Calculated properties

Formula & Space group & Theory & Result \\
\hline
La3Sn5 & Cmcm & r²SCAN & average volume of lanthanum atoms by Bader partitioning 25.0 Å³; average volume of tin atoms by Bader partitioning 32.0 Å³ \\
LaNi$_6$Sn$_6$ & Immm, no. 71 & r²SCAN & average volume of lanthanum atoms by Bader partitioning 20.2 Å³; average volume of nickel atoms by Bader partitioning 13.8 Å³; average volume of tin atoms by Bader partitioning 19.9 Å³ \\
CaY2Rh2 & P4/mbm & r²SCAN & average volume of calcium atoms by Bader partitioning 15.9 Å³; average volume of yttrium atoms by Bader partitioning 16.8 Å³; average volume of rhodium atoms by Bader partitioning 32.4 Å³ \\
ZrIrIn & P-62m & r²SCAN & average volume of zirconium atoms by Bader partitioning 14.0 Å³; average volume of iridium atoms by Bader partitioning 24.4 Å³; average volume of indium atoms by Bader partitioning 18.2 Å³ \\
KFeTc$_2$O$_8$ & C2/m, no. 12 & r2SCAN+U & average volume of potassium atoms by Bader partitioning 19.3 Å³; average volume of iron atoms by Bader partitioning 8.8 Å³; average volume of technetium atoms by Bader partitioning 11.8 Å³; average volume of oxygen atoms by Bader partitioning 17.5 Å³ \\
Cs$_2$LaNp$_3$O$_{12}$ & C2/m, no. 12 & r2SCAN+U & average volume of cesium atoms by Bader partitioning 40.8 Å³; average volume of lanthanum atoms by Bader partitioning 19.2 Å³; average volume of neptunium atoms by Bader partitioning 13.8 Å³; average volume of oxygen atoms by Bader partitioning 17.0 Å³ \\
FeTiO$_4$ & I$\bar{4}$m2, no. 119 & r2SCAN+U & average volume of iron atoms by Bader partitioning 6.9 Å³; average volume of titanium atoms by Bader partitioning 6.9 Å³; average volume of oxygen atoms by Bader partitioning 13.4 Å³ \\
Li$_2$ScO$_2$F & Pmmn, no. 59 & r²SCAN & average volume of lithium atoms by Bader partitioning 3.0 Å³; average volume of scandium atoms by Bader partitioning 8.1 Å³; average volume of oxygen atoms by Bader partitioning 14.3 Å³; average volume of fluorine atoms by Bader partitioning 14.6 Å³ \\